First-principles data

Calculations on tetragonal HgZn4S5 [I-4] ((001) plane strained biaxially by -0.8%) with SevenNet-0 (machine-learned potential) yield a strain energy of 0.621 meV per atom and an average in-plane stress (tensile positive) of -0.582 GPa.
With PBEsol, we obtain for monoclinic Mg2C3 [C2/m] ((100) plane strained biaxially by -1.5%) a strain energy of 2.353 meV per atom and an average in-plane stress (tensile positive) of -2.391 GPa.
Calculations on GaNbO4 [C2/m] (+1.5% biaxial strain in the (001) plane) with r2SCAN yield a strain energy of 5.912 meV per atom and an average in-plane stress (tensile positive) of 5.154 GPa.
With r2SCAN, we obtain for monoclinic TaNb3As2P2 [Cm] ((001) plane strained biaxially by -2.4%) a strain energy of 18.62 meV per atom and an average in-plane stress (tensile positive) of -7.615 GPa.
Calculations on monoclinic LiYBr4 [P2/m] (+2% axial strain in the [010] direction) with rev-vdW-DF2 yield a strain energy of 1.383 meV per atom and a uniaxial stress (+ tensile, − compressive) of 0.763 GPa.
Calculations on tetragonal Li2ClI [I-42d] ((001) plane strained biaxially by -1.5%) with r2SCAN yield a strain energy of 0.748 meV per atom and an average in-plane stress (tensile positive) of -0.316 GPa.
Calculations on trigonal Ga4P3As [P3m1] ((11-20) plane strained biaxially by -1%) with PET-MAD-S 1.6 (machine-learned potential) yield a strain energy of 2.147 meV per atom and an average in-plane stress (tensile positive) of -1.681 GPa.
Calculations on monoclinic Hg2Cd2Se3Te [Pm] ((100) plane strained biaxially by +1.5%) with LDA yield a strain energy of 3.470 meV per atom and an average in-plane stress (tensile positive) of 1.252 GPa.